Simulation summary

We ran r2SCAN+rVV10 on amorphous Hf0.65Zr0.35O2 (remark: a learned potential made the glass) and found that its average Born dynamical charge of hafnium is 5.03 e, its average Born dynamical charge of oxygen is -2.53 e and its average Born dynamical charge of zirconium is 5.14 e.
When amorphous In2O3-Ga2O3-Al2O3 (17 mol% Ga2O3 and 16 mol% Al2O3, balance In2O3) is calculated with r2SCAN+rVV10 (remark: a learned potential made the glass), the average Born dynamical charge of aluminum is 2.82 e, the average Born dynamical charge of gallium is 2.88 e, the average Born dynamical charge of indium is 3.24 e and the average Born dynamical charge of oxygen is -2.08 e.
When amorphous Se64In19Si17 is calculated with r2SCAN+rVV10 (remark: a learned potential made the glass), the average Born dynamical charge of indium is 2.79 e, the average Born dynamical charge of selenium is -1.46 e and the average Born dynamical charge of silicon is 2.39 e.
When amorphous Si46Al31Mg23 oxide is calculated with r2SCAN+rVV10 (remark: a learned potential made the glass), the average Born dynamical charge of aluminum is 2.70 e, the average Born dynamical charge of magnesium is 2.05 e, the average Born dynamical charge of oxygen is -1.69 e and the average Born dynamical charge of silicon is 3.08 e.
We ran r2SCAN+rVV10 on amorphous Al2O3-HfO2 (molar ratio 36.1:63.9) (remark: a learned potential made the glass) and found that its average Born dynamical charge of aluminum is 2.93 e, its average Born dynamical charge of hafnium is 4.72 e and its average Born dynamical charge of oxygen is -2.17 e.
When amorphous Ta62La38 oxide is calculated with r2SCAN+rVV10 (remark: a learned potential made the glass), the average Born dynamical charge of lanthanum is 4.36 e, the average Born dynamical charge of oxygen is -2.46 e and the average Born dynamical charge of tantalum is 5.74 e.
We ran r2SCAN+rVV10 on amorphous Al0.45B0.39Si0.16O0.69N0.59 (remark: a learned potential made the glass) and found that its average Born dynamical charge of aluminum is 2.80 e, its average Born dynamical charge of boron is 2.05 e, its average Born dynamical charge of nitrogen is -2.14 e, its average Born dynamical charge of oxygen is -1.87 e and its average Born dynamical charge of silicon is 3.23 e.
When amorphous Bi63Al24Zn13 oxide is calculated with r2SCAN+rVV10 (remark: a learned potential made the glass), the average Born dynamical charge of aluminum is 2.84 e, the average Born dynamical charge of bismuth is 3.84 e, the average Born dynamical charge of oxygen is -2.36 e and the average Born dynamical charge of zinc is 2.19 e.
We ran r2SCAN+rVV10 on amorphous In0.49Zn0.26Sn0.25O1.495 (remark: a learned potential made the glass) and found that its average Born dynamical charge of indium is 3.26 e, its average Born dynamical charge of oxygen is -2.11 e, its average Born dynamical charge of tin is 4.01 e and its average Born dynamical charge of zinc is 2.15 e.
We ran r2SCAN+rVV10 on amorphous Si0.65H0.35 (ρ = 2.146 g/cm³) (remark: a learned potential made the glass) and found that its average Born dynamical charge of hydrogen is -0.63 e and its average Born dynamical charge of silicon is 0.34 e.
We ran r2SCAN+rVV10 on amorphous Te40Se36Ge24 (remark: a learned potential made the glass) and found that its average Born dynamical charge of germanium is 2.41 e, its average Born dynamical charge of selenium is -1.40 e and its average Born dynamical charge of tellurium is -0.18 e.
We ran r2SCAN+rVV10 on amorphous Nb2O5-doped HfO2 (3.1 mol% Nb2O5) (remark: a learned potential made the glass) and found that its average Born dynamical charge of hafnium is 5.08 e, its average Born dynamical charge of niobium is 5.62 e and its average Born dynamical charge of oxygen is -2.52 e.